Q: What does r²SCAN with HSE06 band edges give for the point defect F_O in orthorhombic Lu2Mo3O12 (space group Pbcn) (defect on 8d at 0.24, 0.32, 0.48, under the growth conditions where it forms most easily) (remark: further charges may be stable)?
A: The ΔHf (EF = E_VBM + Eg/2) is 0.62 eV.

Task: estimate the r²SCAN with HSE06 band edges result for the point defect N_S in cubic ordered Mg0.75Zn0.25S (space group P-43m).
Answer: emission bandwidth at room temperature for electron capture by a center of charge 0 0.52 eV

Task: estimate the r²SCAN shifted to the HSE06 gap result for triclinic K4SnSb2F14 (space group P-1).
Answer: long-wavelength refractive index 1.52, optical dielectric constant 2.31, RI at 589 nm 1.54, zero-frequency electronic birefringence Δn(0) 0.043, birefringence at 589 nm 0.046 and Abbe number (νd) 51

Task: estimate the r²SCAN+rVV10 result for RhSiTe3 (space group R-3) (at 300 K).
Answer: grain-interior phonon thermal conductivity parallel to a at 100 nm grain size 8.8 W/mK, κL along b in a single 100 nm grain 8.8 W/mK and lattice thermal conductivity along the c axis within a single 100 nm grain 0.62 W/mK

Q: What does hybrid DFT (HSE06) give for K3NpO2F5 (space group I41/a)?
A: The largest sphere-integrated Np moment magnitude is 0.81 Bohr magnetons.

Task: estimate the r²SCAN + SOC result for electron transport in tetragonal K2La2Ti3O10 (space group I4/mmm).
Answer: thermopower at room temperature for a doping level of 1e+18 cm⁻³ -470 μV K⁻¹, thermopower at room temperature for a doping level of 1e+19 cm⁻³ -272 μV K⁻¹, thermopower at room temperature for a doping level of 1e+20 cm⁻³ -85 μV K⁻¹ and thermopower at room temperature for a doping level of 1e+21 cm⁻³ -32 μV K⁻¹

Q: What does DFT (r2SCAN) give for rhombohedral Sr3EuRhO6 (space group R-3c) (at 300 kelvin)?
A: The phononic part of the thermal conductivity is 4.4 W/mK, the isotopically pure lattice thermal conductivity is 4.4 W/mK, the polycrystalline lattice thermal conductivity (100 nm grain size) is 3.2 W/mK, the lattice heat diffusivity is 1.8 mm²/s, the volumetric specific heat at constant volume is 2.43 MJ/(m³ K) and the heat-capacity-weighted anharmonic linewidth (% of frequency) is 1.9.

Task: estimate the r²SCAN+rVV10 with HSE06 band edges result for Ibam Ba2ZnAs2(010) on I4/mmm Ba2ZnN2(001).
Answer: VBO (Ba2ZnAs2 − Ba2ZnN2) 0.02 eV and CBO (Ba2ZnAs2 − Ba2ZnN2) -0.05 eV

Task: estimate the DFT (r2SCAN) result for Rb2TiSi3O9 (space group P63/m).
Answer: average volume of rubidium atoms by Bader partitioning 24.7 Å3, average volume of titanium atoms by Bader partitioning 6.7 Å3, average volume of silicon atoms by Bader partitioning 2.8 Å3 and average volume of oxygen atoms by Bader partitioning 15.7 Å3

Q: What does r²SCAN with hybrid band edges give for amorphous Si0.6Pr0.4O1.8 on SiGe3 (remark: a learned potential made the glass; this method failed its lab check; 4f levels left out)?
A: The conduction band offset (Si0.6Pr0.4O1.8 relative to SiGe3) is 3.258 eV and the valence band offset (barrier for holes) is 3.117 eV.

Task: estimate the r²SCAN + SOC result for holes in tetragonal HfGeSe (space group P4/nmm) (remark: The undoped crystal's own electrons and holes change the coefficient by 10 μV/K or more up to 10²⁰ per cm³ at 300 K, up to 10²¹ at 600 K and up to 10²¹ at 900 K, and the second set's often at heavier doping and lower temperature too. Those values hang on the overlap, and on giving electrons and holes the same relaxation time. r2SCAN can close a real gap. HSE06 gives these bands no gap).
Answer: thermopower at room temperature for a doping level of 1e+19 cm⁻³ 18 μV K⁻¹, thermopower at room temperature for a doping level of 1e+20 cm⁻³ 41 μV K⁻¹ and thermopower at room temperature for a doping level of 1e+21 cm⁻³ 42 μV K⁻¹

Task: estimate the r²SCAN with HSE06 band edges result for the point defect F_O in trigonal ordered Ge0.25Si0.75O2 (space group P3221) (6c site (0.06, 0.85, 0.56), most favorable growth conditions for this defect) (remark: further charges may be stable).
Answer: ΔHf (EF = E_VBM + Eg/2) 1.30 eV

Q: What does DFT (r2SCAN) give for orthorhombic CaRh2In5 (space group Immm)?
A: The average QTAIM charge of Ca is 1.43 e, the average QTAIM charge of Rh is -1.07 e and the average QTAIM charge of In is 0.14 e.

Task: estimate the DFT (r2SCAN) result for Fe6Ga (space group R-3m).
Answer: dNN(Fe–Fe) 2.41 Å and shortest Fe–Ga bond length 2.51 Å

Q: What does DFT (r2SCAN) give for trigonal LaRhTeO6 (space group P-31c)?
A: The E(VB) − E(VB−1) is 0.00 eV.

Q: What does r²SCAN+U give for tetragonal Sr3TiVO7 (space group I4mm) (remark: the magnetic order is undecided)?
A: The max. atomic moment is 0.76 Bohr magnetons and the magnetisation μ0M is 0.00 T.